Simulation summary

HSE06 predicts that rhombohedral Ca1 Mg1 S2 (R$\bar{3}$m, rhombohedral) has a calculated energy gap of 3.74 eV.

r2SCAN gives hexagonal Al1 C4 Nb6 Ru1 (P$\bar{6}$m2, hexagonal) an electronic density of states near the Fermi level (within about 0.4 eV) of 0.439 states/eV per atom.

r2SCAN predicts that tetragonal Ag2 In1 S4 Sc1 (I$\bar{4}$, tetragonal) has an EFG V$_{zz}$ (Sc) of -0.82 ×10²¹ V/m², a η$_Q$(Sc) of 0.00, a Sc quadrupolar coupling magnitude of 4.35 MHz, a frequency of the uppermost Sc NQR line of 0.933 MHz, an EFG V$_{zz}$ (In) of -1.09 ×10²¹ V/m² and a η$_Q$(In) of 0.00.

r2SCAN gives rhombohedral F6 Mg1 Sn1 (R$\bar{3}$, rhombohedral) a ν of the strongest IR band of 583 cm-1, an intensity of the strongest IR band of 665 km/mol, a sum of infrared (IR) band intensities of 1950 km/mol and a highest longitudinal-optic (LO) polar mode frequency of 667 cm-1.

r2SCAN+D3(BJ) predicts that tetragonal Ga2 Se1 Si1 (I$\bar{4}$2d, tetragonal) (ε$_{biax}$ = +0.5% in the (100) plane) has a calculated E$_g$ (direct) of 1.428 eV.

evGW0@r2SCAN gives monoclinic Na2 S3 Sb2 Se1 (C2/m, monoclinic) a calculated energy gap of 1.60 eV.

HSE06 gives monoclinic Li1 O4 Ti2 (C2/m, monoclinic) a largest absolute integrated magnetization in any Ti atomic sphere of 0.50 Bohr magnetons.

r2SCAN predicts that tetragonal Co4 Ge6 Sc1 (I$\bar{4}$2m, tetragonal) has a plasma frequency of 2.78 eV, an rms electron group velocity at E$_F$ of 3.12 ×10⁵ m/s, a ρλ of 21.5 ×10⁻¹⁶ Ω m², a plasma frequency along the direction where it is lowest of 2.02 eV, a largest principal plasma frequency of 3.09 eV and a resistivity × MFP along the best axis of 17.8 ×10⁻¹⁶ Ω m².

RPA@r2SCAN gives TaMn (Pm-3m) a ΔH$_f$ of -0.26 eV/atom.

GW (G₀W₀@PBE) predicts that Cu3TaSe4 (P-43m) (on the lattice of Cu3AsSe4) has a calculated E$_g$ (direct) of 1.271 eV.

r2SCAN gives tetragonal Ba2 Ga3 In4 Sn1 (P$\bar{4}$m2, tetragonal) (remark: metallic, and in good metals electrons carry most of the heat) a B/G ratio of 1.99, a longitudinal sound velocity of 3.40 km/s, a sound velocity v$_T$ (shear mode) of 1.87 km/s, a mean acoustic wave velocity of 2.08 km/s, a Debye temperature of 205 K and a minimum lattice thermal conductivity of 0.44 W m-1 K-1.

r2SCAN+rVV10 and r2SCAN predicts that monoclinic P2 S6 Sb1 Tl1 (P2$_1$, monoclinic) has a maximum squared thickness-shear coupling factor of 3.9 %, a highest transverse thin-film piezoelectric coefficient e$_{31}$,f of 0.31 C/m² and a max. energy harvesting FoM of 0.54 GPa.

HSE06 with spin–orbit coupling predicts that rhombohedral Ag4 Sb2 Sr1 (R$\bar{3}$m, rhombohedral) has a thermopower S (undoped, a direction, 600 K) of -2 μV/K, a thermopower S (undoped, a direction, 900 K) of -1 μV/K, a thermopower S (undoped, c direction, 300 K) of -43 μV/K, a thermopower S (undoped, c direction, 600 K) of -80 μV/K and a thermopower S (undoped, c direction, 900 K) of -107 μV/K.

PBEsol gives Se$_\text{P}$ in tetragonal La1 O1 P1 Ti1 (P4/nmm, tetragonal) (on 1 of 8 sublattice sites) an electronic density of states near the Fermi level (within about 0.4 eV) of 0.518 states/eV per atom.

r2SCAN predicts that monoclinic Li3 Mg2 O6 Os1 (C2/m, monoclinic) has a calculated energy gap of 1.49 eV.

r2SCAN+rVV10 predicts that La2NiTiO6 (R-3) (remark: not the ground state; doubtful: it includes the strain energy of another functional's geometry) has a ΔH$_f$ of -3.27 eV/atom.

r2SCAN with spin–orbit coupling predicts that free carriers (electrons) in orthorhombic As1 Cu1 K2 (Cmcm, orthorhombic) has a maximum power factor divided by relaxation time at 300 K of 5.3 ×10¹⁰ W/(m K² s), a maximum power factor divided by relaxation time at 600 K of 17 ×10¹⁰ W/(m K² s) and a maximum power factor divided by relaxation time at 900 K of 33 ×10¹⁰ W/(m K² s).

r2SCAN predicts that ZrNbBi (I4/mmm) has an average volume of zirconium atoms by Bader partitioning of 17.4 Å3, an average volume of niobium atoms by Bader partitioning of 18.8 Å3 and an average volume of bismuth atoms by Bader partitioning of 31.2 Å3.

PBEsol gives monoclinic Ag1 Al1 F6 Rb1 (C2, monoclinic) (at the lattice parameters of RbAgGaF$_6$) a lowest q = 0 optical phonon frequency ν$_{opt}$ (minus sign if imaginary) of 40.71 cm-1.

RPA+ on HSE06's orbitals predicts that interstitial chromium (Cr$_\text{i}$) diffusion in monoclinic ZrO$_2$ (q = +3, unpaired electrons: 3) (remark: this method missed its lab check) has an activation energy for migration along [1 0 1] of 2.42 eV.

r2SCAN+rVV10 predicts that monoclinic Ni1 Pd2 Se6 (C2/m, monoclinic) has an EFG V$_{zz}$ (Ni) of -1.02 ×10²¹ V/m², a η$_Q$(Ni) of 0.50, a Ni quadrupolar coupling magnitude of 3.99 MHz and a frequency of the uppermost Ni NQR line of 2.08 MHz.

r2SCAN predicts that tetragonal Au1 Ru3 Y4 (P4/mmm, tetragonal) has a real part of the dielectric constant at a wavelength of 633 nm of -0.75 and an imaginary part of the relative permittivity at 633 nm of 12.

r2SCAN with HSE06's shift gives amorphous Si20Sb6Se74 (remark: a learned potential made the glass) a refractive index (1550 nm) of 2.344.

r2SCAN+U predicts that triclinic O18 Ti11 (P1, triclinic) has a Ti 3d electron count per atom (filled states) of 2.1, an occupied Ti 3d band center relative to the valence band maximum of -4.11 eV, an O 2p electron count per atom (filled states) of 5.0 and an occupied O 2p band center relative to the valence band maximum of -5.11 eV.

HSE06 gives tetragonal Sb1 Y1 (P4/mmm, tetragonal) (remark: doubtful: it relaxed to a cell whose proportions differ from the given one's by over 8%) a calculated energy gap of 0.00 eV.

HSE06 predicts that monoclinic Cl6 I2 K3 U1 (C2/m, monoclinic) has a calculated energy gap of 1.67 eV.

r2SCAN gives rhombohedral P2 S1 Y4 (R$\bar{3}$m, rhombohedral) a calculated density of 4.34 g/cc, an energy above the lowest-energy combination of other phases of 48 meV per atom, an E$_{coh}$ of 5.48 eV/atom and a DOS at E$_F$ of 0.42 per eV per atom.

v2-sregTM gives In substituting for Al (site 2 of 2) in NbPt12Al3 (P4/mmm) (1 in 6) an electronic density of states near the Fermi level (within about 0.4 eV) of 0.469 states/eV per atom.

r2SCAN predicts that orthorhombic Ni5 V1 (Cmmm, orthorhombic) has a mean atomic volume of 10.7 Å^3/atom.

r2SCAN gives tetragonal Cu1 Pd12 Sn3 (P4/mmm, tetragonal) an absorptive part ε$_2$ of the interband dielectric function averaged from 800 to 2500 nm of 51.

WC predicts that A15 V$_3$Ge (Pm$\bar{3}$n, cubic) has an electronic density of states near the Fermi level (within about 0.2 eV) of 1.550 states/eV per atom.

r2SCAN predicts that hexagonal Ba5 In5 Si1 (P$\bar{6}$m2, hexagonal) has a ⟨q$_{Bader}$⟩(Ba) of 1.12 e, a ⟨q$_{Bader}$⟩(In) of -0.69 e and a ⟨q$_{Bader}$⟩(Si) of -2.14 e.